DFT results

formula, symmetry, functional, remark, bulk over shear modulus, longitudinal sound speed [km/s], transverse sound speed [km/s], mean sound speed [km/s], Debye temperature [K], minimum lattice thermal conductivity [W/(m K)], observed
LiO₄Ti₂, C2/m, r2SCAN+U, -, 2.22, 8.13, 4.31, 4.82, 650, 1.9, "LiO4Ti2 (spinel, Fd-3m): Debye temperature 685 K (10 K, calorimetric, specific heat T^3 term)"
CuMnSnS4, Imma, DFT-r2SCAN, "metallic, and in good metals electrons carry most of the heat", 2.74, 5.17, 2.56, 2.87, 319, 0.80, -